Computed values

At the LDA level, Co7Ru in P4/mmm (remark: another spin order may be lower) shows a net moment per formula unit of 8.21 μB.
At the r2SCAN level, CoGeNa2O4 in Pc (remark: the magnetic order is undecided) shows a net moment per formula unit of 3.00 μB.
According to AM05, CaCrO6Y2 in R-3 (remark: another spin order may be lower) has a net moment per formula unit of 2.0 μB.
At the r2SCAN+rVV10 level, CaF10O2Te2 in P-1 shows a net moment per formula unit of 0.00 μB.
According to r2SCAN+U, CeCl6Mn in P4_2nm has a net moment per formula unit of 5.00 μB.
At the r2SCAN level, SrNi2Si2O8 in P-3m1 shows a net moment per formula unit of 0.00 μB.
According to HSE06, Cu4MnTe4 in I-42m has a net moment per formula unit of 3.72 μB.
At the PBEsol level, PbFCl-type FHoS (remark: other calculations of this phase find no net moment) shows a net moment per formula unit of 4.00 μB.
At the r2SCAN+rVV10 level, CuSe2Y in P3m1 shows a net moment per formula unit of 0.00 μB.
According to r2SCAN+rVV10, GdKPo2 in R-3m has a net moment per formula unit of 0.00 μB.
At the r2SCAN+rVV10 level, KTaCl6 in R-3 shows a net moment per formula unit of 0.00 μB.
At the r2SCAN level, Mn3O6Rb in P2/m shows a net moment per formula unit of 0.00 μB.
According to HSEsol, Mg16OTe8S7 in I-4 has a net moment per formula unit of 0.00 μB.
At the HSE06 level, MnTe2Zn in R3m (remark: not the ground state) shows a net moment per formula unit of 5.0 μB.
According to r2SCANh, Ba3F4P2 in C222 has a net moment per formula unit of 0.00 μB.
According to r2SCAN, Ir2WZn in Pmm2 has a net moment per formula unit of 0.00 μB.